| compound | space group | method | result |
|---|---|---|---|
| Cd4Hg2SSe5 | P3m1 | DFT-PBEsol | unit-cell volume (12 atoms) 333.5 Å³ |
| trigonal AlGeO3 | P-31m | DFT-r2SCAN | unit-cell volume 116.6 Å³; number of atoms in the cell 10 |
| HfTi2CN2 | P3m1 | DFT-r2SCAN | unit-cell volume (6 atoms) 62.89 Å³ |
| Ba2LuNbO6 | Fm-3m | DFT-r2SCAN | unit-cell volume 589.6 Å³; number of atoms in the cell 40 |